Task: estimate the DFT (r2SCAN) result for Mo3Ti2 (R-3m).
Answer: volume per atom 15.7 A^3/atom